Simulation summary

Formula & Space group & Method & Remark & Result \\
\hline
ZrHg & #123 & mBEEF & - & conventional cell volume 41.79 Å³; number of atoms in the cell 2 \\
PbGaIBr$_{4}$ & #12 & r²SCAN+rVV10 & - & cell volume (Z = 4) 1094 Å³ \\
FeB-type YNi & - & MACE-MPA-0 (machine-learned potential) & - & volume of the conventional unit cell (Z = 4) 162.3 Å³; volume per atom 20.28 Å³ \\
Rb$_{2}$ThTi$_{2}$O$_{7}$ & #139 & DFT-r2SCAN & - & unit cell volume 339.1 Å³; number of formula units Z 2 \\
Mg$_{3}$Se$_{2}$S & #36 & DFT-PBEsol & - & unit-cell volume 596.8 Å³; number of formula units Z 4; volume per atom 24.86 Å³ \\
TlCuMnN$_{2}$ & #115 & DFT-PBEsol & - & cell volume 77.53 Å³; number of formula units Z 1 \\
Au$_{4}$PbSnP$_{4}$ & #38 & DFT-PBE & - & unit cell volume (20 atoms) 427.5 Å³ \\
Sr$_{2}$TiSnO$_{6}$ & #38 & LDA+U & doubtful & cell volume 248.4 Å³; number of atoms in the cell 20 \\
TiFePtZn & #216 & DFT-PBEsol & - & volume of the conventional unit cell 210.7 Å³; number of formula units Z 4; volume per atom 13.17 Å³ \\
Zr$_{5}$Se$_{4}$ & #87 & MACE-MPA-0 (machine-learned potential) & - & conventional cell volume 402.4 Å³; number of formula units Z 2 \\
Y6Pd2LiZn3 & I4mm & r²SCAN+SOC & - & unit-cell volume 539.9 Å³; number of formula units Z 2 \\
Sc5In4Ga & P4/mmm & PET-OMAD-S (machine-learned potential) & - & unit cell volume 208.6 Å³; number of formula units Z 1 \\
CaSn$_{4}$S$_{5}$ & #71 & DFT-HSE06 & - & unit cell volume (20 atoms) 489.1 Å³ \\
Ti$_{3}$Zn & #221 & DFT-r2SCAN & - & volume of the conventional unit cell 64.00 Å³; number of formula units Z 1 \\
CdZn$_{2}$SeTe$_{2}$ & #156 & DFT-PBEsol & - & volume of the conventional unit cell (6 atoms) 168.3 Å³ \\
BaAgZnSb$_{2}$ & #119 & r²SCAN+rVV10 & - & unit-cell volume 270.6 Å³; number of formula units Z 2 \\